Computed values

Within DFT-r2SCAN, ZrAsSe [Immm] is found to have a unit cell volume (12 atoms) of 247.8 Å³.

Within Stillinger-Weber (force field), Cd3Zn3S2Se4 [P3m1] is found to have a unit cell volume of 290.7 Å³ and a number of atoms in the cell of 12.

MoO3 [R-3] was studied in r2SCAN+U, where its unit cell volume (hexagonal axes, Z = 24) equals 1297 Å³.

Rh3InSnSe2 [R-3m] was studied in r2SCAN+rVV10, where its unit cell volume (hexagonal axes) equals 389.1 Å³ and its number of formula units Z equals 3.

Ra2TiO4 [P21/c] was studied in DFT-r2SCAN, where its unit cell volume equals 531.2 Å³ and its number of atoms in the cell equals 28.

MgHf2Ni4Al [P-3m1] was studied in DFT-r2SCAN, where its unit cell volume (Z = 1) equals 116.2 Å³.

Within r2SCAN+rVV10, BiPt2Te3 [P3m1] is found to have a unit cell volume of 151.6 Å³, a number of atoms in the cell of 6 and a volume per atom of 25.26 Å³.

Ba2ZnRhO6 [Fm-3m] was studied in DFT-r2SCAN, where its unit cell volume (Z = 4) equals 525.6 Å³.

Mg2IrAg2 [I4/mmm] was studied in DFT-r2SCAN, where its unit cell volume (Z = 2) equals 164.5 Å³.

Within SevenNet-l3i5 (machine-learned potential), Zr2WAu [P4/mmm] is found to have a unit cell volume (4 atoms) of 79.50 Å³.

Within DFT-r2SCAN, Ti4Co6Rh2In3Ge [R-3m] is found to have a unit cell volume (hexagonal axes) of 688.8 Å³, a number of formula units Z of 3 and a volume per atom of 14.35 Å³.

Sc4IrCu2Zn [R-3m] was studied in DFT-r2SCAN, where its unit cell volume (hexagonal axes, 24 atoms) equals 413.8 Å³ and its volume per atom equals 17.24 Å³.

MnCrTiO7 [P-3] was studied in r2SCAN+U+rVV10, where its unit cell volume equals 228.6 Å³ and its number of formula units Z equals 2.

MgHg2Zn3Te6 [P3m1] was studied in SevenNet-l3i5 (machine-learned potential), where its unit cell volume equals 394.6 Å³ and its number of atoms in the cell equals 12.

Within DFT-r2SCAN, EuOF [R-3m] is found to have a unit cell volume (hexagonal axes, 18 atoms) of 252.7 Å³.

CsB2F7 [C2] was studied in DFT-PBE, where its unit cell volume (20 atoms) equals 404.8 Å³ and its volume per atom equals 20.24 Å³.

Within r2SCAN+rVV10, Nb3Co3Sb4 [I-43d] is found to have a unit cell volume (40 atoms) of 686.0 Å³.

H2Cd2O3 [P-3m1] was studied in rVV10, where its unit cell volume (7 atoms) equals 80.45 Å³.

EuNi4Sb2 [R-3m] was studied in MACE-MPA-0 (machine-learned potential), where its unit cell volume (hexagonal axes) equals 374.6 Å³ and its number of atoms in the cell equals 21.

Within rev-vdW-DF2, Si2CGe [P-6m2] is found to have a unit cell volume of 82.01 Å³ and a number of atoms in the cell of 4.

Rb2UO4 [I4/mmm] was studied in r2SCAN+rVV10, where its unit cell volume equals 260.8 Å³ and its number of formula units Z equals 2.

Lu2PdAg [P4/mmm] was studied in DFT-HSE06, where its unit cell volume (Z = 1) equals 86.58 Å³ and its volume per atom equals 21.65 Å³.

Within DFT-r2SCAN, AgMgPt2O6 [Cmmm] is found to have a unit cell volume (20 atoms) of 230.2 Å³.

Ti2TaNbCo12 [I4/mmm] was studied in SevenNet-0 (machine-learned potential), where its unit cell volume (32 atoms) equals 379.2 Å³.

CoIn2Cu [P4/mmm] was studied in optPBE-vdW (remark: not the ground state), where its unit cell volume (Z = 1) equals 66.23 Å³.

PbGaGeH [P3m1] was studied in DFT (LDA), where its unit cell volume equals 71.29 Å³ and its number of atoms in the cell equals 4.

Ag2ZnIn [P4/mmm] was studied in r2SCAN+rVV10, where its unit cell volume (4 atoms) equals 69.92 Å³ and its volume per atom equals 17.48 Å³.

PdZrMoSe6 [P3m1] was studied in r2SCAN+rVV10, where its unit cell volume (9 atoms) equals 201.2 Å³.

Within PET-OMAD-S (machine-learned potential), La2AgGaSb4 [P-4m2] (remark: doubtful: it relaxed to a cell whose proportions differ from the given one's by over 8%) is found to have a unit cell volume of 203.5 Å³, a number of atoms in the cell of 8 and a volume per atom of 25.43 Å³.

ordered In0.2Ga0.4Al0.4Sb [R3m] was studied in DFT-PBE, where its unit cell volume (hexagonal axes, 30 atoms) equals 940.8 Å³ and its volume per atom equals 31.36 Å³.

Within PET-OMAD-S (machine-learned potential), LaPtAuAl2 [P4/nmm] is found to have a unit cell volume (10 atoms) of 197.2 Å³ and a volume per atom of 19.73 Å³.

Within HSE06+D3, CsSiBr3 [R3m] is found to have a unit cell volume (hexagonal axes, 15 atoms) of 504.0 Å³.